Computed values

We ran r2SCAN on ScHfFeRh [P4mm] and found that its D(E_F) with spin-orbit interaction is 0.28 per eV per atom and its spin-orbit-corrected cohesive energy E_coh is 5.52 eV atom⁻¹.

We ran r2SCAN on LiBi3O4At2 [Amm2] and found that its hole mass along the b-axis is 0.42 m_0 and its a-axis hole mass m_h,a is 0.50 m_0.